DFT results

Task: estimate the WC result for SrMg4Ge3 (space group No. 123).
Answer: unit cell volume 181.7 Å³ and number of formula units Z 1